Calculated properties

DFT-r2SCAN gives trigonal GaBAs$_2$ in No. 156 a unit cell volume (4 atoms) of 72.35 Å³.
PET-OMAD-S (machine-learned potential) predicts that monoclinic ordered Sc$_{0.5}$In$_{0.5}$N in No. 5 has a volume of the unit cell of 285.2 Å³ and a number of atoms in the cell of 24.
SevenNet-l3i5+D3(BJ) (machine-learned potential) predicts that polar orthorhombic zirconia has a volume of the unit cell (Z = 4) of 139.3 Å³.
r²SCAN+rVV10 predicts that HoBi in Fm-3m has a unit-cell volume of 243.0 Å³ and a number of formula units Z of 4.
MACE-MPA-0 (machine-learned potential) predicts that rhombohedral LuYC$_3$N$_6$ in No. 146 has a unit cell volume (hexagonal axes, Z = 3) of 520.2 Å³.
r²SCAN+U gives monoclinic MnCo$_3$MgO$_8$ in No. 5 a unit cell volume of 265.5 Å³ and a number of atoms in the cell of 26.
B3LYP+SOC gives rhombohedral Cu$_8$SF$_6$ in No. 148 (remark: doubtful: it relaxed to a cell whose proportions differ from the given one's by over 8%) a cell volume (hexagonal axes, 45 atoms) of 618.7 Å³.
DFT-r2SCAN predicts that Ag3PS4 in Pmn21 has a cell volume of 343.7 Å³, a number of atoms in the cell of 16 and a volume per atom of 21.48 Å³.
DFT-PBEsol gives Hg3STe2 in Imm2 a unit cell volume of 374.2 Å³ and a number of formula units Z of 2.
SevenNet-0 (machine-learned potential) gives tetragonal Al$_2$PdCaGe in No. 107 a unit cell volume of 195.0 Å³ and a number of atoms in the cell of 10.
PET-MAD-S 1.6 (machine-learned potential) gives tetragonal In$_2$NaClBr$_2$ in No. 139 a volume of the conventional unit cell (Z = 2) of 396.1 Å³.
SCAN predicts that cubic AgLaKFrCl$_6$ in No. 216 has a unit cell volume (40 atoms) of 1298 Å³.
DFT-r2SCAN predicts that Sr6Hg4Si in P4/mmm has a unit-cell volume of 360.4 Å³ and a number of atoms in the cell of 11.
r²SCANh gives NaGaSe2 in I-42d a unit cell volume (16 atoms) of 421.1 Å³.
PET-OMAD-S (machine-learned potential) gives cubic ordered Ba$_{0.875}$Sr$_{0.125}$ in No. 225 a cell volume (32 atoms) of 1852 Å³.
DFT-HSE06 predicts that Au4Cu in I4/mmm has a cell volume (10 atoms) of 164.6 Å³ and a volume per atom of 16.46 Å³.
DFT-r2SCAN gives CaAl2Ge2 in Pnma a conventional cell volume of 435.6 Å³ and a number of atoms in the cell of 20.
DFT-r2SCAN gives Pd4CuIn in C2/m a cell volume V of 182.5 Å³ and a number of formula units Z of 2.
DFT-HSE06 predicts that tetragonal Cu$_8$La$_4$Ge$_2$Sb$_5$P in No. 121 has a volume of the conventional unit cell of 818.1 Å³, a number of formula units Z of 2 and a volume per atom of 20.45 Å³.
r²SCAN+rVV10 gives orthorhombic Sn$_2$ZrSe$_4$ in No. 55 a unit-cell volume (14 atoms) of 399.0 Å³ and a volume per atom of 28.50 Å³.
DFT-PBEsol gives orthorhombic AlW in No. 67 a unit cell volume of 124.9 Å³ and a number of atoms in the cell of 8.
DFT-r2SCAN predicts that orthorhombic Be$_2$GeS$_4$ in No. 31 has a unit cell volume of 249.3 Å³, a number of formula units Z of 2 and a volume per atom of 17.81 Å³.
DFT-r2SCAN predicts that Na2BaTi2N4 in I41/acd has a unit cell volume (Z = 16) of 2245 Å³.
DFT-PBEsol gives monoclinic PbTl$_2$Br$_2$I$_2$ in No. 12 a unit cell volume (Z = 2) of 520.7 Å³.